Calculated properties

According to r2SCAN meta-GGA, wollastonite-1A (CaSiO3) has a Froehlich coupling parameter of the electron polaron of 2.35, an e⁻ polaron binding energy of 166 meV, a conduction-band polaron mass of 0.79 m₀, a Fröhlich α (holes) of 10.0 and an average longitudinal optical (LO) phonon energy of 69 meV.
According to r2SCAN meta-GGA, ordered Hg0.5Cd0.5O (C2/m) has a Froehlich coupling parameter of the electron polaron of 0.863, an e⁻ polaron binding energy of 41 meV, a conduction-band polaron mass of 0.43 m₀ and an average longitudinal optical (LO) phonon energy of 47 meV.
At the r2SCAN meta-GGA level, Na2CN2 (C2/m) shows a Froehlich coupling parameter of the electron polaron of 3.11, an e⁻ polaron binding energy of 157 meV, a conduction-band polaron mass of 1.3 m₀, a Fröhlich α (holes) of 6.25 and an average longitudinal optical (LO) phonon energy of 48 meV.
According to r2SCAN meta-GGA, Sr3MgSiN4 (Pnna) has a Froehlich coupling parameter of the electron polaron of 1.40, an e⁻ polaron binding energy of 75 meV, a conduction-band polaron mass of 0.52 m₀ and an average longitudinal optical (LO) phonon energy of 52 meV.
According to r2SCAN meta-GGA, SrGa2B2O7 (Cmcm) has a Froehlich coupling parameter of the electron polaron of 2.56, an e⁻ polaron binding energy of 137 meV, a conduction-band polaron mass of 0.73 m₀, a Fröhlich α (holes) of 7.90 and an average longitudinal optical (LO) phonon energy of 51 meV.
At the r2SCAN meta-GGA level, LiTlO2 (I4_1/amd) shows a Froehlich coupling parameter of the electron polaron of 1.68, an e⁻ polaron binding energy of 76 meV, a conduction-band polaron mass of 0.45 m₀, a Fröhlich α (holes) of 3.33, a polaronic binding energy of a hole of 157 meV and an average longitudinal optical (LO) phonon energy of 44 meV.
At the r2SCAN meta-GGA level, Ag2CdSiSe2S2 (Fmm2) shows a Froehlich coupling parameter of the electron polaron of 0.497, an e⁻ polaron binding energy of 13 meV, a conduction-band polaron mass of 0.18 m₀, a Fröhlich α (holes) of 1.18, a polaronic binding energy of a hole of 31 meV and a m* (hole polaron) of 1.0 m₀.
At the r2SCAN+rVV10 and r2SCAN level, SrGa2Se2S2 (Cccm) shows a Froehlich coupling parameter of the electron polaron of 1.17, an e⁻ polaron binding energy of 35 meV, a conduction-band polaron mass of 0.52 m₀, a Fröhlich α (holes) of 1.69, a polaronic binding energy of a hole of 51 meV and a m* (hole polaron) of 1.1 m₀.
At the r2SCAN meta-GGA level, BaPb2IF5 (P4/nmm) shows a Froehlich coupling parameter of the electron polaron of 3.26, an e⁻ polaron binding energy of 100 meV, a conduction-band polaron mass of 0.91 m₀, a Fröhlich α (holes) of 6.00 and an average longitudinal optical (LO) phonon energy of 29 meV.
According to r2SCAN+rVV10 and r2SCAN, CdGaSbTe (R3m) has a Froehlich coupling parameter of the electron polaron of 0.060, an e⁻ polaron binding energy of 1.3 meV, a conduction-band polaron mass of 0.031 m₀, a Fröhlich α (holes) of 0.179, a polaronic binding energy of a hole of 4.0 meV and a m* (hole polaron) of 0.33 m₀.
At the r2SCAN meta-GGA level, La2Zr2O7 (Cmc2_1) shows a Froehlich coupling parameter of the electron polaron of 4.26, an e⁻ polaron binding energy of 271 meV and an average longitudinal optical (LO) phonon energy of 61 meV.
According to r2SCAN meta-GGA, Nd2HgO4 (C2/m) has a Froehlich coupling parameter of the electron polaron of 2.54, an e⁻ polaron binding energy of 153 meV, a conduction-band polaron mass of 2.0 m₀ and an average longitudinal optical (LO) phonon energy of 58 meV.
At the r2SCAN+rVV10 and r2SCAN level, K5CuAs2 (P6_3/mmc) shows a Froehlich coupling parameter of the electron polaron of 1.46, an e⁻ polaron binding energy of 22 meV, a conduction-band polaron mass of 0.33 m₀ and an average longitudinal optical (LO) phonon energy of 15 meV.
According to r2SCAN+rVV10 and r2SCAN, K2PdBr4 (P4/mmm) has a Froehlich coupling parameter of the electron polaron of 3.45, an e⁻ polaron binding energy of 61 meV, a conduction-band polaron mass of 2.0 m₀ and an average longitudinal optical (LO) phonon energy of 17 meV.
According to r2SCAN+rVV10 and r2SCAN, Cs3ZnCl5 (I4/mcm) has a Froehlich coupling parameter of the electron polaron of 3.74, an e⁻ polaron binding energy of 74 meV, a conduction-band polaron mass of 1.0 m₀ and an average longitudinal optical (LO) phonon energy of 19 meV.
According to r2SCAN+rVV10 and r2SCAN, TlLuTe2 (R-3m) has a Froehlich coupling parameter of the electron polaron of 1.38, an e⁻ polaron binding energy of 22 meV, a conduction-band polaron mass of 0.61 m₀, a Fröhlich α (holes) of 0.847, a polaronic binding energy of a hole of 13 meV and a m* (hole polaron) of 0.23 m₀.
At the r2SCAN meta-GGA level, ilmenite-type NaMgCl3 shows a Froehlich coupling parameter of the electron polaron of 2.66, an e⁻ polaron binding energy of 101 meV, a conduction-band polaron mass of 0.67 m₀ and an average longitudinal optical (LO) phonon energy of 37 meV.
At the r2SCAN meta-GGA level, K2NiF4-type Rb2MgF4 shows a Froehlich coupling parameter of the electron polaron of 4.01, an e⁻ polaron binding energy of 178 meV, a conduction-band polaron mass of 1.3 m₀ and an average longitudinal optical (LO) phonon energy of 42 meV.
According to r2SCAN meta-GGA, CuAuIn2S4 (Fmm2) has a Froehlich coupling parameter of the electron polaron of 0.569, an e⁻ polaron binding energy of 13 meV, a conduction-band polaron mass of 0.24 m₀, a Fröhlich α (holes) of 1.63, a polaronic binding energy of a hole of 38 meV and a m* (hole polaron) of 2.4 m₀.
According to r2SCAN+rVV10 and r2SCAN, YBiS3 (P2_1/m) has a Froehlich coupling parameter of the electron polaron of 1.42, an e⁻ polaron binding energy of 49 meV, a conduction-band polaron mass of 0.91 m₀, a Fröhlich α (holes) of 1.68, a polaronic binding energy of a hole of 57 meV and an average longitudinal optical (LO) phonon energy of 34 meV.
According to r2SCAN meta-GGA, ordered ZnSn0.5Si0.5N2 (I-4) has a Froehlich coupling parameter of the electron polaron of 0.497, an e⁻ polaron binding energy of 40 meV, a conduction-band polaron mass of 0.24 m₀, a Fröhlich α (holes) of 1.24, a polaronic binding energy of a hole of 102 meV and a m* (hole polaron) of 1.6 m₀.
At the r2SCAN meta-GGA level, zinc-blende AlAs (F-43m) shows a Froehlich coupling parameter of the electron polaron of 0.232, an e⁻ polaron binding energy of 11 meV, a conduction-band polaron mass of 0.33 m₀, a Fröhlich α (holes) of 0.307, a polaronic binding energy of a hole of 15 meV and a m* (hole polaron) of 0.59 m₀.
At the r2SCAN+rVV10 and r2SCAN level, Rb3ZnBr5 (Pnma) shows a Froehlich coupling parameter of the electron polaron of 3.72, an e⁻ polaron binding energy of 55 meV, a conduction-band polaron mass of 0.86 m₀, a Fröhlich α (holes) of 9.69 and an average longitudinal optical (LO) phonon energy of 14 meV.
At the r2SCAN meta-GGA level, IrPTe (P2_13) shows a Froehlich coupling parameter of the electron polaron of 0.224, an e⁻ polaron binding energy of 7.5 meV, a conduction-band polaron mass of 0.71 m₀, a Fröhlich α (holes) of 0.169, a polaronic binding energy of a hole of 5.7 meV and a m* (hole polaron) of 0.38 m₀.